Computed values

Within HSE06, Ti2VO3(PO4) (P1) is found to have a theoretical band gap of 2.06 eV.

MgZnGa2AlAs3S2 (No. 160) was studied in HSE06, where its theoretical band gap equals 1.47 eV.

Within SCAN, Na3WO4Cl (No. 129) is found to have a theoretical band gap of 5.28 eV.

BaSrScNbO6 (Cm) (+1% biaxial strain in the (001) plane) was studied in GW (G₀W₀@HSE06), where its theoretical band gap equals 4.86 eV.

Within PBEsol, ordered Hf0.75Ti0.25P (No. 156) (at 7.5 GPa) is found to have a theoretical band gap of 0.00 eV.

Within HSE06, solongoite (Ca2[B3O4(OH)4]Cl) is found to have a theoretical band gap of 7.31 eV.

Ba3Fe2O5Br2 (No. 199) was studied in HSE06, where its theoretical band gap equals 4.48 eV.

Ba2Pd6InB (No. 166) was studied in r2SCAN, where its theoretical band gap equals 0.00 eV.

Within HSE06, Ca3Co2O7 (No. 36) is found to have a theoretical band gap of 1.69 eV.

Ag4In (No. 12) was studied in HSE06, where its theoretical band gap equals 0.00 eV.

In7RhGeO8 (F-43m) was studied in HSE06, where its theoretical band gap equals 1.68 eV.

Fr2KInH2F4 (I4/mmm) (on the lattice of Fr2KBiH2F4) was studied in rev-vdW-DF2, where its theoretical band gap equals 4.43 eV.